{"compound": "Ag2HfCl6", "space_group": "P-31m", "method": "r2SCAN+rVV10", "electron effective mass [m_e]": 1.30}